Simulation summary

According to r2SCAN+rVV10, As2Te3O11 (P-1) (at 300 K) has a median heat-carrier speed in the most thermally conductive direction of 2.0 km s⁻¹ and a median lifetime of the phonons responsible for heat conduction along the easiest heat-flow direction of 12 ps. According to r2SCAN+U, trigonal PtNiGeO₆ (P3̄1c) has a m(Ni) of 1.78 Bohr magnetons, a m(Pt) of 0.34 Bohr magnetons and a m(O) of 0.27 Bohr magnetons. According to r2SCAN meta-GGA, a neutral Ti vacancy in Ti2Ir2Sn (P4/mbm) (30-atom cell, from the pure elements) has a formation energy E_f of 4.0 eV. At the r2SCAN meta-GGA level, monoclinic FeSbSe (P2₁/c) (600 K) shows a 50% quantile of the κ_L-weighted phonon frequency distribution for a 100 nm grain size of 83 1/cm and a 90% quantile of the κ_L-weighted phonon frequency distribution for a 100 nm grain size of 169 1/cm. According to r2SCAN meta-GGA, Mo2Fe3Si (P63/mmc) has a magnetic moment per atom of 1.2 Bohr magnetons per atom. According to B3PW91, RbLiZrF6 (P312) has a mean atomic volume of 18 Å^3/atom. At the DFT (PBEsol) level, the (10-17) surface of La2Ni2S (R-3m) (no spin) shows a surface formation energy of 1.1 J m⁻². According to r2SCAN meta-GGA, orthorhombic AgRh₃Ni₅ intermetallic (Fmm2) has a formation energy per atom of 0.1 eV/atom. At the r2SCAN meta-GGA level, PdPt3Cu2 (P-3m1) shows an average interband ε₂ between 800 and 2500 nm of 50. At the r2SCAN meta-GGA level, Nb5W (Cmmm) shows a G of 29.7 GPa, a Young's modulus of 84.7 GPa, a Poisson's ratio ν of 0.43, a density of 10.2 g/cm3, a bulk modulus (K) of 194 GPa and a universal elastic anisotropy index of 2.5. At the r2SCAN+D3(BJ) level, tetragonal tin zinc telluride Sn₂Zn₃Te₅ (I4̄m2) shows a formation energy per atom of -0.2 eV/atom. According to DFT (PBEsol), NiZnAs (F-43m) has a Debye temperature from elastic constants of 282.8 K. At the r2SCAN+SOC level, electrons in TaRhGe (Pnma) (remark: The undoped crystal's own electrons and holes change the coefficient by 10 μV/K or more up to 10²⁰ per cm³ at 300 K, up to 10²¹ at 600 K and up to 10²¹ at 900 K, and the second set's often at heavier doping and lower temperature too. Those values, of which some even have their sign reversed, hang on the overlap, and on giving electrons and holes the same relaxation time. HSE06 gives these bands no gap) shows a Seebeck coefficient α for a doping density of 1e+18/cm³ at 300 K of 19 μV/K, a Seebeck coefficient α for a doping density of 1e+19/cm³ at 300 K of 18 μV/K, a Seebeck coefficient α for a doping density of 1e+20/cm³ at 300 K of 15 μV/K and a Seebeck coefficient α for a doping density of 1e+21/cm³ at 300 K of -22 μV/K. At the r2SCAN meta-GGA level, tetragonal titanium nickel antimonide Ti₃Ni₄Sb₄ (I4̄2m) (600 K) shows a frequency ω at which the normalized cumulative κ_L reaches 50% of 54 1/cm and a frequency ω at which the normalized cumulative κ_L reaches 90% of 110 1/cm. At the WC level, cubic GdAgCu₄ intermetallic (F4̄3m) shows a density of states within about 0.4 eV of the Fermi energy of 0.503 states/eV per atom, a spin polarization P close to the Fermi level of -11.43 % and a largest local magnetic moment (spin contribution) of 6.969 Bohr magnetons. According to PET-OMat-S (machine-learned potential), beta-sodium disulfide (+2% (0001) biaxial strain) has an average lattice thermal conductivity at 300 K of 1.018 W/(m·K), a lattice contribution to the thermal conductivity normal to the c axis at 300 K of 1.169 W/(m·K), a c-axis lattice thermal conductivity at 300 K of 0.717 W/(m·K) and an average κ_L at 300 K (isotopically pure) of 1.018 W/(m·K). At the r2SCAN meta-GGA level, cubic copper vanadium sulfide CuV₄S₈ (F4̄3m) shows a copper 3d density of states at the Fermi energy per eV per copper atom of 1.08, a vanadium 3d density of states at the Fermi energy per eV per vanadium atom of 1.04 and a sulfur 3p density of states at the Fermi energy per eV per sulfur atom of 0.39. At the r2SCAN meta-GGA level, tetragonal Ca₅Zn₄Al intermetallic (P4/mmm) shows a distance between the nearest calcium and zinc atoms of 3.15 Å and a distance between the nearest calcium and aluminum atoms of 3.21 Å. At the r2SCAN meta-GGA level, beta-AlLiSiO₄ (P6₄22) shows a magnetic moment per atom of 0.0 Bohr magnetons per atom. At the r2SCAN with HSE06 band edges level, an oxygen-site vacancy in tetragonal ZnYAsO (P4/nmm) (remark: further charges may be stable) shows a zero-phonon line (ZPL) for hole capture at q = 0 of 1.10 eV and a ⟨ħω⟩ (h⁺ capture, initial q = 0) of 36 meV. According to r2SCAN meta-GGA, orthorhombic V₁₂Fe₃Co intermetallic (Pmmm) has a V 3d orbital occupancy per atom of 4.0, a centre of gravity of the occupied V 3d states with respect to the Fermi energy of -1.76 eV, a Fe 3d orbital occupancy per atom of 6.8, a centre of gravity of the occupied Fe 3d states with respect to the Fermi energy of -2.20 eV, a Co 3d orbital occupancy per atom of 7.8 and a centre of gravity of the occupied Co 3d states with respect to the Fermi energy of -2.20 eV. At the SevenNet-l3i5 (machine-learned potential) level, tetragonal Ta₄NiCo intermetallic (I422) (uniaxial strain ∥ [001]: +1.5%) shows a mean atomic volume of 16 Å^3/atom. At the r2SCAN meta-GGA level, LiNbO3-type lithium osmate (R3c) shows a ratio of bulk to shear moduli (K/G) of 1.70, a v_l of 6.06 km s⁻¹, a transverse sound velocity of 3.48 km s⁻¹, a Debye velocity of 3.87 km s⁻¹, a Debye temperature θ_D of 538 K and a theoretical minimum κ_L of 1.6 W/(m·K). At the rev-vdW-DF2 level, C15 Cr₂Zr (Fd3̄m) shows an elastic modulus C33 of 252 GPa, an elastic modulus C44 of 55.3 GPa and an elastic modulus C66 of 55.3 GPa. According to vdW-DF2, monoclinic Mg₃PI₃ (Pm) has a mean atomic volume of 36 Å^3/atom. According to r2SCAN meta-GGA, tetragonal TiPt₂Cu intermetallic (I4/mmm) has a G of 94.7 GPa, a Young's modulus of 249 GPa, a Poisson's ratio ν of 0.32, a density of 14.6 g/cm3, a bulk modulus (K) of 227 GPa and a universal elastic anisotropy index of 0.86. At the r2SCAN meta-GGA level, AST zeolite silica (Fm3̄m) shows a conduction-band density-of-states effective mass of 0.70 m0, an effective density of states in the conduction band at 300 K of 1.5e+19 per cm³, an energy separation to the next conduction band of 1.58 eV, a DOS effective mass m*_DOS (holes) of 23 m0, an effective density of states in the valence band at 300 K of 2.8e+21 per cm³ and an energy offset between the first and second valence bands of 0.08 eV. According to r2SCAN meta-GGA, aluminum phosphate-31 (R3̄) has a formation energy per atom of -2.8 eV/atom. In experiments on AlPO4 (phase not stated), the formation enthalpy is -1733.8 kJ/mol (single crystal, 298 K). According to r2SCAN with HSE06 band edges, tantalum-site titanium in orthorhombic tantalum nickel sulfide Ta₂Ni₃S₈ (Pbam) (optimal growth conditions for forming the defect) has a formation energy (charge 0, Fermi level at VBM) of 0.99 eV and a formation energy (charge -1, Fermi level at VBM) of 1.20 eV. According to r2SCAN meta-GGA, Sr2BiMgO6 (P21/c) has a mean Bader charge on strontium atoms of 1.63 e, a mean Bader charge on bismuth atoms of 2.60 e, a mean Bader charge on magnesium atoms of 1.77 e and a mean Bader charge on oxygen atoms of -1.27 e. According to r2SCAN meta-GGA, monoclinic IrO₅P (C2/c) has a mean Bader charge on iridium atoms of 2.20 e, a mean Bader charge on phosphorus atoms of 3.88 e and a mean Bader charge on oxygen atoms of -1.22 e. At the r2SCAN meta-GGA level, Zr2CuZn16 (R3m) shows a resistivity–mean free path product along the worst axis of 21.1 ×10⁻¹⁶ Ω m².